Simulation summary

When Cu2Mg2Sr3As4 (space group P-3m1) is calculated with r²SCAN, the C11 is 128 GPa, the C12 is 34.6 GPa, the C13 is 27.5 GPa, the C33 is 95.7 GPa, the C44 is 40.9 GPa and the C14 is 2.5 GPa.

We ran r²SCAN on RhCuS2 (space group P21/m) and found that its C44 is 10.4 GPa, its C55 is 11.0 GPa, its C66 is 44.7 GPa, its C15 is 1.1 GPa, its C25 is -1.5 GPa and its C35 is -1.0 GPa.

When EuDy2S4 (space group Pnma) is calculated with r²SCAN, the C44 is 44.2 GPa, the C55 is 25.5 GPa and the C66 is 33.6 GPa.

When Ga2Mg2SrN4 (space group Cm) is calculated with r²SCAN, the C46 is -2.0 GPa.

We ran r²SCAN on PdIr5La8 (space group I-4) and found that its C16 is -0.2 GPa.

We ran r²SCAN on Ga8Ir3Ho3 (space group Immm) and found that its C44 is 60.8 GPa, its C55 is 84.6 GPa and its C66 is 52.9 GPa.

We ran r²SCAN on D022-Al3Sc and found that its C11 is 170 GPa, its C12 is 64.4 GPa, its C13 is 42.0 GPa, its C33 is 170 GPa, its C44 is 73.8 GPa and its C66 is 106 GPa.

When Li2MnSiO4 (space group Pc) is calculated with r²SCAN+U, the C11 is 150 GPa, the C12 is 60.6 GPa, the C13 is 54.6 GPa, the C22 is 158 GPa, the C23 is 64.7 GPa and the C33 is 132 GPa.

We ran r²SCAN on Zr5Hf2Sc2 (space group C2/m) and found that its C46 is -12.8 GPa.

We ran r²SCAN+rVV10 on GeTe (space group Cmcm) (remark: elastically unstable) and found that its C11 is 92.2 GPa, its C12 is 6.4 GPa, its C13 is 40.9 GPa, its C22 is 37.8 GPa, its C23 is 8.9 GPa and its C33 is 97.8 GPa.

When Mo2MnF12 (space group P-1) is calculated with r²SCAN+U+rVV10, the C11 is 37.3 GPa, the C12 is 10.3 GPa, the C13 is 11.3 GPa, the C22 is 43.1 GPa, the C23 is 17.3 GPa and the C33 is 32.2 GPa.

When VAs (space group Cmcm) is calculated with r²SCAN, the C44 is 137 GPa, the C55 is 132 GPa and the C66 is 59.1 GPa.

When CrN2 (space group P-6m2) is calculated with r²SCAN, the C11 is 556 GPa, the C12 is 169 GPa, the C13 is 149 GPa, the C33 is 1240 GPa and the C44 is 253 GPa.

When Al2CuCl8 (space group P21/c) is calculated with r²SCAN+rVV10, the C44 is 8.1 GPa, the C55 is 6.6 GPa, the C66 is 4.3 GPa, the C15 is 1.0 GPa, the C25 is 0.6 GPa and the C35 is 2.6 GPa.

When Rh2YP2 (space group P4/nmm) is calculated with r²SCAN, the C11 is 233 GPa, the C12 is 141 GPa, the C13 is 141 GPa, the C33 is 272 GPa, the C44 is 70.4 GPa and the C66 is 67.0 GPa.

When skutterudite Ir2Sn3Se3 is calculated with r²SCAN, the C11 is 179 GPa, the C12 is 60.0 GPa, the C13 is 69.8 GPa, the C33 is 181 GPa, the C44 is 68.0 GPa and the C14 is 10.9 GPa.

When GaCr3Ta2 (space group R-3m) is calculated with r²SCAN, the C11 is 365 GPa, the C12 is 204 GPa, the C13 is 137 GPa, the C33 is 426 GPa, the C44 is 108 GPa and the C14 is 13.0 GPa.

When C19H17N (space group P21) is calculated with r²SCAN+rVV10, the C46 is 0.7 GPa.

We ran r²SCAN on Sc3MnMg2S8 (space group C2/m) and found that its C44 is 23.6 GPa, its C55 is 26.2 GPa, its C66 is 27.5 GPa, its C15 is -11.0 GPa, its C25 is 9.6 GPa and its C35 is 0.6 GPa.

When PtMg8Ge2 (space group C2/m) is calculated with r²SCAN, the C44 is 35.1 GPa, the C55 is 17.2 GPa, the C66 is 24.8 GPa, the C15 is -12.2 GPa, the C25 is -1.3 GPa and the C35 is 4.7 GPa.

When ZnCa2BaSe4 (space group Cmcm) is calculated with r²SCAN+rVV10, the C44 is 14.3 GPa, the C55 is 27.7 GPa and the C66 is 39.2 GPa.

We ran r²SCAN+rVV10 on Sr5Ag2Bi5 (space group C2/m) and found that its C46 is -3.1 GPa.

We ran r²SCAN on SnZrSr2O6 (space group P21/c) and found that its C11 is 273 GPa, its C12 is 114 GPa, its C13 is 108 GPa, its C22 is 273 GPa, its C23 is 93.8 GPa and its C33 is 287 GPa.

When C2H4LiNaO5 (space group P-1) is calculated with r²SCAN+rVV10, the C11 is 29.8 GPa, the C12 is 17.0 GPa, the C13 is 18.4 GPa, the C22 is 52.1 GPa, the C23 is 26.7 GPa and the C33 is 50.0 GPa.